First-principles data

DFT-PBEsol run on Ba3In2O5Te in No. 123 finished: cell volume V (11 atoms) = 212.4 Å³
r2SCAN+U+rVV10 run on CoO6Sn2 in No. 4 finished: volume of the unit cell (Z = 8) = 836.6 Å³
EAM (force field) run on Co2Pt2Ni3 in C2/m finished: volume of the unit cell = 164.7 Å³, number of formula units Z = 2, volume per atom = 11.76 Å³
DFT-r2SCAN run on ZrTi2Fe2Rh3Sn3 in P3m1 finished: conventional cell volume = 184.0 Å³, number of atoms in the cell = 11, volume per atom = 16.73 Å³
DFT-HSE06 run on AsNa3S4 in No. 217 finished: cell volume = 355.7 Å³, number of atoms in the cell = 16
PET-MAD-S 1.6 (machine-learned potential) run on V in Im-3m finished: volume of the unit cell (2 atoms) = 26.94 Å³
DFT-r2SCAN run on BaO6PaTa in No. 149 finished: unit cell volume = 154.7 Å³, number of formula units Z = 1, volume per atom = 17.19 Å³
DFT-r2SCAN run on Chevrel-phase AgMo6Se8 finished: cell volume (hexagonal axes, Z = 3) = 945.0 Å³
DFT-r2SCAN run on BBeZr in No. 187 finished: unit cell volume = 35.25 Å³, number of atoms in the cell = 3
DFT-r2SCAN run on Li2TlSbO4 in I-42m finished: unit cell volume (16 atoms) = 229.6 Å³
DFT-r2SCAN run on CeGeO in No. 139 finished: volume of the conventional unit cell = 234.5 Å³, number of atoms in the cell = 12
DFT-r2SCAN run on Gd2RuPt in P4/mmm finished: unit-cell volume (Z = 1) = 83.32 Å³